Computed values

| Crystal | Space group | System | Method | Seebeck coefficient S at T = 900 K and doping concentration 1e+18 cm⁻³ [uV/K] | Seebeck coefficient S at T = 900 K and doping concentration 1e+19 cm⁻³ [uV/K] | Seebeck coefficient S at T = 900 K and doping concentration 1e+20 cm⁻³ [uV/K] | Seebeck coefficient S at T = 900 K and doping concentration 1e+21 cm⁻³ [uV/K] |
|---|---|---|---|---|---|---|---|
| BaYZn₃GaO₇ | P6₃mc | valence-band holes | r2SCAN + SOC | 833 | 634 | 436 | 236 |